tetragonal Co<sub>2</sub>RhAl<sub>3</sub> in P4/mmm, tetragonal by r2SCAN => Co 3d partial density of states at the Fermi level per eV per Co atom 0.33, Rh 4d partial density of states at the Fermi level per eV per Rh atom 0.15, Al 3p partial density of states at the Fermi level per eV per Al atom 0.10
tetragonal ZnGa<sub>2</sub>Te<sub>4</sub> in I-42m, tetragonal, for T = 300 K by r2SCAN+rVV10 => lattice contribution to the thermal conductivity along a within one grain of size 100 nm 4.1 W/m-K, intragranular κ<sub>lat</sub> along the b axis (grain size 100 nm) 4.1 W/m-K, lattice thermal conductivity κ<sub>L</sub> of an individual 100 nm crystallite along the c axis 2.7 W/m-K
monoclinic K<sub>2</sub>V<sub>2</sub>O<sub>5</sub> in C2/m, monoclinic by r2SCAN+U => conduction-band density-of-states effective mass 8.0 m₀, effective density of states at the conduction band edge at 300 K 5.6e+20 per cm³, separation between the lowest conduction band and the next one of the same spin 0.05 eV, effective mass of holes 8.6 m₀, hole density-of-states effective mass 11 m₀, N<sub>V</sub> (300 K) 8.8e+20 per cm³
monoclinic As<sub>3</sub>SeI<sub>7</sub> in Cm, monoclinic by r2SCAN+rVV10 => heat of formation -0.17 eV/atom
orthorhombic Sc<sub>4</sub>Sb<sub>3</sub>Te in Cmmm, orthorhombic, neutral Te-site vacancy, Te-rich limit by r2SCAN+rVV10 => defect formation enthalpy ΔH<sub>f</sub> 4.12 eV
triclinic C<sub>18</sub>H<sub>18</sub>N<sub>4</sub>O<sub>6</sub> in P1, triclinic by r2SCAN+rVV10 shifted to the HSE06 gap => calculated offset of the absorption onset above the band gap 0.47 eV, direct-transition absorption onset at α = 10 × 10⁴ cm⁻¹ 3.16 eV, direct-transition absorption coefficient α(589 nm) 0.00 per μm, theoretical maximum power conversion efficiency of a 0.5 μm thick solar cell from direct absorption 6.2 %
SrMg2WN4 in Pmn21 by r2SCAN => conduction-band effective mass 0.94 m₀
tetragonal Pt<sub>2</sub>Cu<sub>3</sub>Au in P4/mmm, tetragonal by r2SCAN => imaginary part of the interband dielectric function at 0.5 eV 48, imaginary part of the interband dielectric function at 0.75 eV 32, imaginary part of the interband dielectric function at 1 eV 30, imaginary part of the interband dielectric function at 1.25 eV 27, imaginary part of the interband dielectric function at 1.5 eV 24, imaginary part of the interband dielectric function at 2 eV 15
orthorhombic HfTi<sub>2</sub>C (130) surface in Cmmm, orthorhombic by r2SCAN => WF 4.24 eV
NbIr in P4/mmm, Ca substituting for Ir, 1 in 16 by r2SCAN => substitution energy E<sub>sub</sub> 3.35 eV
tetragonal CdIn<sub>2</sub>GeAs<sub>4</sub> in I-42m, tetragonal, substitutional Pr on the Cd site, in the growth limit that most favours this defect by r2SCAN+rVV10 with HSE06 band edges => defect formation energy with E<sub>F</sub> halfway between the VBM and CBM 1.70 eV
rhombohedral La<sub>5</sub>Sb<sub>4</sub>S in R-3m, rhombohedral by r2SCAN => volumetric mass density 6.06 g/cm^3, energy relative to competing phases 22 meV per atom, cohesive energy per atom 4.97 eV/atom, total density of states (TDOS) at E<sub>F</sub> 0.27 per eV per atom